DFT results

When Ba3CaAg4Se2Te2F4 (space group I4mm) is calculated with SevenNet-l3i5 (machine-learned potential), the unit cell volume is 757.3 Å³, the number of formula units Z is 2 and the volume per atom is 23.67 Å³.
When SC16 GaAs is calculated with LDA, the unit cell volume is 327.0 Å³ and the number of formula units Z is 8.
When NiTiO3 (nickel titanium oxide) (space group R3, #146) is calculated with r2SCAN, the unit cell volume (hexagonal axes, Z = 12) is 605.8 Å³.
We ran r²SCAN+rVV10 on C18H36F6N4NiO6S4 (space group P-1, #2) and found that its unit cell volume (Z = 1) is 660.8 Å³.
We ran PBEsol on L10 NiPt (space group P4/mmm) and found that its unit cell volume is 25.63 Å³ and its number of formula units Z is 1.
We ran PW91 on Ti3Pt3GeSi2 (space group P-6) and found that its unit cell volume is 139.4 Å³ and its number of formula units Z is 1.
We ran PBEsol on BaSe3 (barium selenide) (space group P4/mbm, #127) and found that its unit cell volume (Z = 2) is 207.1 Å³ and its volume per atom is 25.89 Å³.
We ran r²SCAN+rVV10 on LaGeP2 (space group P-1) and found that its unit cell volume (Z = 2) is 177.0 Å³.
When SiGe (space group R3m, #160) is calculated with Tersoff (force field), the unit cell volume (hexagonal axes, 24 atoms) is 510.6 Å³.
When the Li-Bi compound Li3Bi (space group P6_3/mmc, #194) is calculated with SCAN, the unit cell volume is 168.8 Å³ and the number of atoms in the cell is 8.
When AgBiOSe (space group P4/nmm) is calculated with SevenNet-l3i5 (machine-learned potential), the unit cell volume (Z = 2) is 156.2 Å³.
We ran SCAN on NiAlP (nickel aluminum phosphide) (space group F-43m, #216) and found that its unit cell volume is 158.5 Å³ and its number of formula units Z is 4.
We ran SevenNet-l3i5 (machine-learned potential) on RhCo2Ni (space group I4/mmm) and found that its unit cell volume is 92.80 Å³ and its number of atoms in the cell is 8.
When Cu2TeSe6 (space group P-31m) is calculated with PBEsol, the unit cell volume (9 atoms) is 180.5 Å³.
We ran SevenNet-0 (machine-learned potential) on In3BiO7 (indium bismuth oxide) (space group Cmcm, #63) and found that its unit cell volume (Z = 4) is 590.1 Å³.
When Rh3Pd3AsTe2 (space group P-62m) is calculated with PBE, the unit cell volume is 152.1 Å³, the number of formula units Z is 1 and the volume per atom is 16.90 Å³.
We ran r2SCAN on Zn2GeO3 (space group P-1, #2) and found that its unit cell volume is 164.5 Å³ and its number of formula units Z is 2.
We ran r2SCAN on BaAcAl4 (space group P6/mmm) and found that its unit cell volume is 179.3 Å³ and its number of formula units Z is 1.
When GaTe (gallium telluride) (space group R3m, #160) is calculated with r²SCAN+D3(BJ), the unit cell volume (hexagonal axes, Z = 6) is 364.0 Å³.
When AlB2P2Sb (space group P3m1, #156) is calculated with MACE-MPA-0 (machine-learned potential), the unit cell volume is 101.3 Å³ and the number of atoms in the cell is 6.
We ran r²SCAN+rVV10 on K2S3 (potassium sulfide) (space group Cmc2_1, #36) and found that its unit cell volume (20 atoms) is 527.0 Å³.
We ran r²SCAN+rVV10 on CsTiPo2 (space group C2/c, #15) and found that its unit cell volume is 683.2 Å³ and its number of formula units Z is 4.
When calcite-type ScBO3 is calculated with PBE, the unit cell volume (hexagonal axes) is 307.8 Å³, the number of formula units Z is 6 and the volume per atom is 10.26 Å³.
We ran LDA on orthorhombic YF3 and found that its unit cell volume (Z = 4) is 181.3 Å³.